* cadmium carbodiimide (R-3m, #166), Cd_N, chemical potential limit: equilibrium with host decomposition phases: r2SCAN with HSE06 band edges (remark: further charges may be stable) formation energy with the Fermi level at midgap 4.38 eV
* strontium molybdenum nitride (SrMoN₃) (P1, #1), Hᵢ, in the growth environment that most promotes this defect: r2SCAN with HSE06 band edges formation energy with the Fermi level at midgap 0.69 eV
* zinc beryllium sulfide (ZnBe₂S₃) (Fdd2, #43), V_Zn, in the growth environment that most promotes this defect: r2SCAN with HSE06 band edges (remark: further charges may be stable) formation energy with the Fermi level at midgap 0.86 eV
* orthorhombic calcium dihydride, Y_Ca, in the growth environment that most promotes this defect: r2SCAN with HSE06 band edges formation energy with the Fermi level at midgap -0.63 eV
* La₃CuGeS₇ (P6₃, #173), F_S, 6c site at fractional coordinates (0.11, 0.59, 0.73), growth optimized for forming this defect: r2SCAN with HSE06 band edges formation energy with the Fermi level at midgap 1.39 eV
* Bi₄(P₂Se₆)₃ (P-1, #2), Sb_Se, most favourable growth environment for this defect, position 2i, (x, y, z) = (0.39, 0.83, 0.93): r2SCAN+rVV10 with HSE06 band edges (remark: further charges may be stable) formation energy with the Fermi level at midgap 1.44 eV